DFT results

orthorhombic S (elemental sulfur) (No. 67) (2 GPa) was studied in r2SCAN+D3(BJ), where its wavenumber of the lowest-lying optical phonon at the Brillouin zone centre (negative if imaginary) equals 87.55 cm-1.